{"formula": "V6MnRu intermetallic", "sg": "Amm2, orthorhombic", "case": "neutral vanadium on the ruthenium site, 32-atom cell", "xc": "r2SCAN", "DOS within ~0.4 eV of EF [states/eV per atom]": 0.973}
{"formula": "FeRh2In intermetallic", "sg": "R-3m, rhombohedral", "xc": "r2SCAN+rVV10", "remark": "not the ground state", "DOS within ~0.4 eV of EF [states/eV per atom]": 0.585, "highest spin magnetic moment among all atomic sites [Bohr magnetons]": 3.545}